Computed values

[r2SCAN] Sb2Si2Zr5 (Cmce): total DOS at the Fermi energy calculated with SOC = 0.47 per eV per atom